Calculated properties

With r2SCAN+rVV10, we obtain for monoclinic C$_{12}$H$_{9}$Cl$_{2}$CuN$_{3}$S (Cc) a n(H 1s) per atom summed over filled states of 0.6, a band center ε_1s − E$_{VBM}$ of occupied H states of -6.82 eV, a n(S 3p) per atom summed over filled states of 3.6, a band center ε_3p − E$_{VBM}$ of occupied S states of -4.16 eV, a n(Cl 3p) per atom summed over filled states of 5.6 and a band center ε_3p − E$_{VBM}$ of occupied Cl states of -2.49 eV. Calculations on LaSb3O9 (Cmcm) with DFT-r2SCAN yield a n(Sb 5p) per atom summed over filled states of 1.1, a band center ε_5p − E$_{VBM}$ of occupied Sb states of -4.77 eV, a n(O 2p) per atom summed over filled states of 5.0 and a band center ε_2p − E$_{VBM}$ of occupied O states of -2.43 eV. Calculations on tetragonal scandium ruthenium germanide (ScRu$_{4}$Ge$_{3}$) (I4/mmm) with DFT-r2SCAN yield a n(Ge 4p) per atom summed over filled states of 2.6 and a centroid of the occupied Ge 4p PDOS (E$_{F}$ = 0) of -4.51 eV. With DFT-r2SCAN, we obtain for HfTiSi4 (Amm2) a n(Hf 5d) per atom summed over filled states of 3.5, a centroid of the occupied Hf 5d PDOS (E$_{F}$ = 0) of -3.37 eV, a n(Ti 3d) per atom summed over filled states of 3.2, a centroid of the occupied Ti 3d PDOS (E$_{F}$ = 0) of -2.60 eV, a n(Si 3p) per atom summed over filled states of 2.8 and a centroid of the occupied Si 3p PDOS (E$_{F}$ = 0) of -4.49 eV. Calculations on tetragonal Mg-Ag-Zn compound Mg$_{3}$AgZn$_{2}$ (P4/mmm) with DFT-r2SCAN yield a n(Ag 4d) per atom summed over filled states of 9.9, a centroid of the occupied Ag 4d PDOS (E$_{F}$ = 0) of -5.53 eV, a n(Zn 3d) per atom summed over filled states of 10 and a centroid of the occupied Zn 3d PDOS (E$_{F}$ = 0) of -7.70 eV. Calculations on monoclinic potassium americium fluoride (KAm$_{2}$F$_{8}$) (C2/m) with DFT-r2SCAN yield a n(F 2p) per atom summed over filled states of 5.5 and a centroid of the occupied F 2p PDOS (E$_{F}$ = 0) of -4.03 eV. Calculations on orthorhombic Nb-Ni-Al compound NbNiAl (Imma) with DFT-r2SCAN yield a n(Nb 4d) per atom summed over filled states of 4.3, a centroid of the occupied Nb 4d PDOS (E$_{F}$ = 0) of -1.99 eV, a n(Ni 3d) per atom summed over filled states of 8.8, a centroid of the occupied Ni 3d PDOS (E$_{F}$ = 0) of -2.30 eV, a n(Al 3p) per atom summed over filled states of 2.4 and a centroid of the occupied Al 3p PDOS (E$_{F}$ = 0) of -3.47 eV. With r2SCAN+rVV10, we obtain for monoclinic C$_{13}$H$_{14}$Cl$_{2}$N$_{2}$Pb (P2$_{1}$/m) a n(Pb 6p) per atom summed over filled states of 1.0, a band center ε_6p − E$_{VBM}$ of occupied Pb states of -2.34 eV, a n(C 2p) per atom summed over filled states of 2.8, a band center ε_2p − E$_{VBM}$ of occupied C states of -4.86 eV, a n(Cl 3p) per atom summed over filled states of 5.6 and a band center ε_3p − E$_{VBM}$ of occupied Cl states of -1.59 eV. With DFT-r2SCAN, we obtain for FeRuRh2 (P4/mmm) a n(Fe 3d) per atom summed over filled states of 6.5, a centroid of the occupied Fe 3d PDOS (E$_{F}$ = 0) of -3.67 eV, a n(Ru 4d) per atom summed over filled states of 7.1, a centroid of the occupied Ru 4d PDOS (E$_{F}$ = 0) of -3.10 eV, a n(Rh 4d) per atom summed over filled states of 8.2 and a centroid of the occupied Rh 4d PDOS (E$_{F}$ = 0) of -3.22 eV. Calculations on tetragonal V-Ru-Pd compound VRu$_{2}$Pd (P4/mmm) with DFT-r2SCAN yield a n(V 3d) per atom summed over filled states of 3.8, a centroid of the occupied V 3d PDOS (E$_{F}$ = 0) of -2.14 eV, a n(Ru 4d) per atom summed over filled states of 7.3, a centroid of the occupied Ru 4d PDOS (E$_{F}$ = 0) of -2.74 eV, a n(Pd 4d) per atom summed over filled states of 9.1 and a centroid of the occupied Pd 4d PDOS (E$_{F}$ = 0) of -4.13 eV. With r2SCAN+rVV10, we obtain for orthorhombic cesium manganese vanadium sulfide (Cs$_{2}$MnVS$_{4}$) (Fddd) a n(Cs 5p) per atom summed over filled states of 6.0, a band center ε_5p − E$_{VBM}$ of occupied Cs states of -8.69 eV, a n(Mn 3d) per atom summed over filled states of 5.4, a band center ε_3d − E$_{VBM}$ of occupied Mn states of -2.89 eV, a n(V 3d) per atom summed over filled states of 3.8 and a band center ε_3d − E$_{VBM}$ of occupied V states of -2.87 eV. Calculations on monoclinic thallium bismuth tin telluride (TlBiSnTe$_{3}$) (P2$_{1}$/m) with r2SCAN+rVV10 yield a n(Sn 5s) per atom summed over filled states of 1.7, a band center ε_5s − E$_{VBM}$ of occupied Sn states of -6.72 eV, a n(Sn 5p) per atom summed over filled states of 2.2, a n(Te 5s) per atom summed over filled states of 1.8, a band center ε_5s − E$_{VBM}$ of occupied Te states of -11.09 eV and a n(Te 5p) per atom summed over filled states of 4.3. With DFT-r2SCAN, we obtain for tetragonal Ti-Mo-Ni compound TiMoNi$_{14}$ (P4/mmm) a n(Ti 3d) per atom summed over filled states of 3.0, a centroid of the occupied Ti 3d PDOS (E$_{F}$ = 0) of -2.90 eV, a n(Mo 4d) per atom summed over filled states of 5.4, a centroid of the occupied Mo 4d PDOS (E$_{F}$ = 0) of -3.63 eV, a n(Ni 3d) per atom summed over filled states of 8.8 and a centroid of the occupied Ni 3d PDOS (E$_{F}$ = 0) of -2.22 eV. Calculations on tetragonal Mg-Zr-Au compound Mg$_{2}$ZrAu$_{3}$ (P4/mmm) with DFT-r2SCAN yield a n(Zr 4d) per atom summed over filled states of 3.2, a centroid of the occupied Zr 4d PDOS (E$_{F}$ = 0) of -2.32 eV, a n(Au 5d) per atom summed over filled states of 9.7 and a centroid of the occupied Au 5d PDOS (E$_{F}$ = 0) of -5.08 eV. With DFT-r2SCAN, we obtain for SrSi7N10 (Pc) a n(Si 3p) per atom summed over filled states of 1.1, a band center ε_3p − E$_{VBM}$ of occupied Si states of -4.99 eV, a n(N 2p) per atom summed over filled states of 4.6 and a band center ε_2p − E$_{VBM}$ of occupied N states of -3.52 eV. Calculations on hexagonal uranium cobalt boride (UCo$_{4}$B) (P6/mmm) with DFT-r2SCAN yield a n(B 2p) per atom summed over filled states of 2.6 and a centroid of the occupied B 2p PDOS (E$_{F}$ = 0) of -4.39 eV.